Pr2Zr3O8Cl2 in Pbcn; DFT-HSE06 (remark: 4f levels left out); calculated E_gap: 5.86 eV
ordered Cs2Cd0.5Zn0.5Pb in C2/m; DFT-HSE06; calculated E_gap: 0.64 eV
Nb3Ru in Immm; DFT-PBEsol; calculated E_gap: 0.00 eV
TiPoO4 in Cmc21; HSEsol; calculated E_gap: 4.15 eV
CdTi2O5 in Cmcm; DFT-r2SCAN; calculated E_gap: 3.40 eV
ordered YAs0.25Sb0.75 in Cmmm; DFT-HSE06; calculated E_gap: 0.00 eV
Ni3Pt2 in R-3m; DFT-HSE06; calculated E_gap: 0.00 eV
barium ditelluride in P6_3/mmc; HSE06+D3; calculated E_gap: 1.79 eV
C5H10N2S5 in P-1; DFT-HSE06; calculated E_gap: 4.08 eV
CdNbPt2 in P4/mmm; LAK; calculated E_gap: 0.00 eV
Sr2ZnTe2F2 in P-4m2, +2.4% isotropic strain within the (100) plane; DFT-r2SCAN; calculated E_gap: 1.90 eV
ordered Sc0.5In0.25Al0.25N in Cm; DFT-PBEsol; calculated E_gap: 1.28 eV
ordered In0.375Ga0.125Al0.5Sb0.125As0.875 in Pm, +3.6% isotropic strain within the (100) plane; PBEsol+D3(BJ) (remark: doubtful: the gap is so narrow that the bands may be crossed or inverted); calculated E_gap: 0.11 eV
ZnF2·4H2O in Pca21; r2SCAN+rVV10; calculated E_gap: 5.40 eV
Mg2TeS4 in Fdd2; DFT-HSE06; calculated E_gap: 1.69 eV
C11H8Cl2N2OZn in C2/c; DFT-HSE06; calculated E_gap: 4.15 eV